Computed values

amorphous Al77Y23 oxide by r2SCAN+rVV10 (remark: a learned potential made the glass) => Cahill-Pohl lower limit to the thermal conductivity at 300 K 1.2 W m⁻¹ K⁻¹, Cahill–Pohl κ_min in the high-temperature limit 1.5 W m⁻¹ K⁻¹, longitudinal acoustic velocity 6.76 km s⁻¹, shear wave speed 3.74 km s⁻¹